[r²SCAN+rVV10] Im-3m Nb(100) on Pca21 HfO2(100): shortest film–substrate distance = 2.05 Å, interface dipole potential step ΔV = -0.20 eV
[r²SCAN+rVV10] MoO2 (001) (P4_2/mnm) on a Sr4P2O (001) (I4/mmm) substrate: shortest film–substrate distance = 2.39 Å, interface dipole potential step ΔV = 1.96 eV
[r²SCAN+rVV10] PdCoO2 (01-12) (R-3m) on an AlInAs2 (100) (P-4m2) [zincblende (110)] substrate: shortest film–substrate distance = 1.82 Å, interface dipole potential step ΔV = 0.60 eV
[r²SCAN+rVV10] Zr5Al3C (10-11) (P6_3/mcm) on a ZnTe (110) (F-43m) substrate: shortest film–substrate distance = 2.08 Å, interface dipole potential step ΔV = -0.58 eV